First-principles data

ScSb3Se4TeS [Pm] / HSE06+D3 / excess enthalpy over a mechanical mixture of Pm ScSb3Se4Te2 and Pm ScSb3Se4S2: -1.228 meV per atom